Computed values

Task: estimate the GGA-PBE result for hexagonal close-packed Ru.
Answer: density of states within about 0.2 eV of the Fermi level 0.806 states/eV per atom and mean Fermi velocity 6.791 10⁵ m/s

Task: estimate the r²SCAN result for Sc6FeTe2 (P-62m).
Answer: volume 22 Å³ per atom

Task: estimate the PBE result for GaSb strained by +1.5% and capped with AlSb, cation layer first (remark: positive if it keeps its carrier in the second material).
Answer: valence band offset 0.415 eV and conduction band offset 0.872 eV

Task: estimate the r²SCAN+rVV10 result for RbGaCl4 (Pnma).
Answer: magnetic moment 0.0 μB per atom